DFT results

NaCl·2H2O in P21/c, electrons
functional: r2SCAN+SOC
highest power factor over relaxation time (300 K): 2.9 ×10¹⁰ W/(m K² s)
highest power factor over relaxation time (600 K): 8.0 ×10¹⁰ W/(m K² s)
highest power factor over relaxation time (900 K): 15 ×10¹⁰ W/(m K² s)

ordered MgTe0.75Se0.25 in P-4m2, hole carriers
functional: r2SCAN+SOC
highest power factor over relaxation time (with a coefficient of at least 100 microvolt per K, 300 K): 7.0 ×10¹⁰ W/(m K² s)

In7AlP8 in F-43m, electrons
functional: HSE06+SOC
highest power factor over relaxation time (with a coefficient of at least 100 microvolt per K, 600 K): 3.5 ×10¹⁰ W/(m K² s)

Bi2Ge2O7 in C2/m, CB electrons
functional: HSE06+SOC
highest power factor over relaxation time (300 K): 3.2 ×10¹⁰ W/(m K² s)
highest power factor over relaxation time (600 K): 8.7 ×10¹⁰ W/(m K² s)
highest power factor over relaxation time (900 K): 15 ×10¹⁰ W/(m K² s)

Ba(ClO4)2·3H2O in P63/m, electrons
functional: HSE06+SOC
highest power factor over relaxation time (300 K): 3.0 ×10¹⁰ W/(m K² s)
highest power factor over relaxation time (600 K): 8.2 ×10¹⁰ W/(m K² s)
highest power factor over relaxation time (900 K): 15 ×10¹⁰ W/(m K² s)

Na2HgO2 in I4/mmm, electrons
functional: HSE06+SOC
highest power factor over relaxation time (300 K): 21 ×10¹⁰ W/(m K² s)
highest power factor over relaxation time (600 K): 40 ×10¹⁰ W/(m K² s)
highest power factor over relaxation time (900 K): 58 ×10¹⁰ W/(m K² s)

LaAgO3 in Pbcm, electrons
functional: HSE06+SOC
highest power factor over relaxation time (300 K): 14 ×10¹⁰ W/(m K² s)
highest power factor over relaxation time (600 K): 28 ×10¹⁰ W/(m K² s)
highest power factor over relaxation time (900 K): 37 ×10¹⁰ W/(m K² s)

Cu2CdIn2Se5 in Cm, electrons
functional: HSE06+SOC
highest power factor over relaxation time (300 K): 0.97 ×10¹⁰ W/(m K² s)
highest power factor over relaxation time (600 K): 3.0 ×10¹⁰ W/(m K² s)
highest power factor over relaxation time (900 K): 5.6 ×10¹⁰ W/(m K² s)

stannite CuZn2InS4 in I-42m, CB electrons
functional: HSE06+SOC
highest power factor over relaxation time (300 K): 1.7 ×10¹⁰ W/(m K² s)
highest power factor over relaxation time (600 K): 4.7 ×10¹⁰ W/(m K² s)
highest power factor over relaxation time (900 K): 8.4 ×10¹⁰ W/(m K² s)

C10H14B2CdCl4N2O4 in P-1, CB electrons
functional: r2SCAN+SOC
remark: The electrons are so heavy that they may hop rather than move in bands, which the calculation assumes
highest power factor over relaxation time (300 K): 3.2 ×10¹⁰ W/(m K² s)
highest power factor over relaxation time (600 K): 3.6 ×10¹⁰ W/(m K² s)
highest power factor over relaxation time (900 K): 3.0 ×10¹⁰ W/(m K² s)

Mg2B2O5 in P-1, holes
functional: HSE06+SOC
highest power factor over relaxation time (300 K): 12 ×10¹⁰ W/(m K² s)
highest power factor over relaxation time (600 K): 12 ×10¹⁰ W/(m K² s)
highest power factor over relaxation time (900 K): 11 ×10¹⁰ W/(m K² s)

BeGeN2 in I-42d, holes
functional: r2SCAN+SOC
highest power factor over relaxation time (300 K): 23 ×10¹⁰ W/(m K² s)
highest power factor over relaxation time (600 K): 64 ×10¹⁰ W/(m K² s)
highest power factor over relaxation time (900 K): 110 ×10¹⁰ W/(m K² s)

ZnGa2Te4 in P-42m, holes
functional: r2SCAN+SOC
remark: The undoped crystal's own electrons and holes change the coefficient by 10 μV/K or more up to 10¹⁸ per cm³ at 900 K, and the second set's often at heavier doping and lower temperature too. Those values hang on the gap, and on giving electrons and holes the same relaxation time. r2SCAN usually makes a gap too narrow. HSE06 gives these bands a gap of 1.08 eV
highest power factor over relaxation time (with a coefficient of at least 100 microvolt per K, 600 K): 24 ×10¹⁰ W/(m K² s)

Sr4SbPO in I4mm, hole carriers
functional: HSE06+SOC
highest power factor over relaxation time (300 K): 5.8 ×10¹⁰ W/(m K² s)
highest power factor over relaxation time (600 K): 14 ×10¹⁰ W/(m K² s)
highest power factor over relaxation time (900 K): 25 ×10¹⁰ W/(m K² s)

ordered AgBSe0.5S1.5 in C2, CB electrons
functional: r2SCAN+SOC
highest power factor over relaxation time (with a coefficient of at least 100 microvolt per K, 300 K): 2.6 ×10¹⁰ W/(m K² s)
highest power factor over relaxation time (with a coefficient of at least 100 microvolt per K, 600 K): 11 ×10¹⁰ W/(m K² s)

CuAl3As2Se2 in P-4m2, hole carriers
functional: r2SCAN+SOC
remark: The undoped crystal's own electrons and holes change the coefficient by 10 μV/K or more up to 10¹⁸ per cm³ at 900 K, and the second set's often at heavier doping and lower temperature too. Those values hang on the gap, and on giving electrons and holes the same relaxation time. r2SCAN usually makes a gap too narrow. HSE06 gives these bands a gap of 1.97 eV
highest power factor over relaxation time (300 K): 15 ×10¹⁰ W/(m K² s)
highest power factor over relaxation time (600 K): 34 ×10¹⁰ W/(m K² s)
highest power factor over relaxation time (900 K): 46 ×10¹⁰ W/(m K² s)

Cs3SiF7 in P4/mbm, hole carriers
functional: HSE06+SOC
highest power factor over relaxation time (300 K): 38 ×10¹⁰ W/(m K² s)
highest power factor over relaxation time (600 K): 50 ×10¹⁰ W/(m K² s)
highest power factor over relaxation time (900 K): 53 ×10¹⁰ W/(m K² s)

wurtzite beryllium selenide in P63mc, CB electrons
functional: r2SCAN+SOC
highest power factor over relaxation time (300 K): 48 ×10¹⁰ W/(m K² s)
highest power factor over relaxation time (600 K): 130 ×10¹⁰ W/(m K² s)
highest power factor over relaxation time (900 K): 200 ×10¹⁰ W/(m K² s)

Ag2CdSnSe3S in Cm, hole carriers
functional: r2SCAN+SOC
remark: The undoped crystal's own electrons and holes change the coefficient by 10 μV/K or more up to 10¹⁹ per cm³ at 600 K and up to 10²⁰ at 900 K, and the second set's often at heavier doping and lower temperature too. Those values, of which some even have their sign reversed, hang on the gap, and on giving electrons and holes the same relaxation time. r2SCAN usually makes a gap too narrow. HSE06 gives these bands a gap of 0.81 eV
highest power factor over relaxation time (300 K): 15 ×10¹⁰ W/(m K² s)
highest power factor over relaxation time (600 K): 41 ×10¹⁰ W/(m K² s)
highest power factor over relaxation time (900 K): 63 ×10¹⁰ W/(m K² s)

BaSrAuP in F-43m, hole carriers
functional: r2SCAN+SOC
remark: The undoped crystal's own electrons and holes change the coefficient by 10 μV/K or more up to 10¹⁹ per cm³ at 900 K, and the second set's often at heavier doping and lower temperature too. Those values hang on the gap, and on giving electrons and holes the same relaxation time. r2SCAN usually makes a gap too narrow. HSE06 gives these bands a gap of 0.91 eV
highest power factor over relaxation time (300 K): 40 ×10¹⁰ W/(m K² s)
highest power factor over relaxation time (600 K): 100 ×10¹⁰ W/(m K² s)
highest power factor over relaxation time (900 K): 150 ×10¹⁰ W/(m K² s)

BiF5 (bismuth pentafluoride) in I4/m, CB electrons
functional: r2SCAN+SOC
highest power factor over relaxation time (300 K): 3.9 ×10¹⁰ W/(m K² s)
highest power factor over relaxation time (600 K): 11 ×10¹⁰ W/(m K² s)
highest power factor over relaxation time (900 K): 19 ×10¹⁰ W/(m K² s)

Ag2InBS4 in I-4, holes
functional: HSE06+SOC
highest power factor over relaxation time (300 K): 16 ×10¹⁰ W/(m K² s)
highest power factor over relaxation time (600 K): 43 ×10¹⁰ W/(m K² s)
highest power factor over relaxation time (900 K): 58 ×10¹⁰ W/(m K² s)

Hg(NH2)Cl in Pmma, electrons
functional: HSE06+SOC
highest power factor over relaxation time (300 K): 3.3 ×10¹⁰ W/(m K² s)
highest power factor over relaxation time (600 K): 9.2 ×10¹⁰ W/(m K² s)
highest power factor over relaxation time (900 K): 16 ×10¹⁰ W/(m K² s)

rhombohedral tin telluride, hole carriers
functional: HSE06+SOC
highest power factor over relaxation time (300 K): 29 ×10¹⁰ W/(m K² s)
highest power factor over relaxation time (600 K): 89 ×10¹⁰ W/(m K² s)
highest power factor over relaxation time (900 K): 150 ×10¹⁰ W/(m K² s)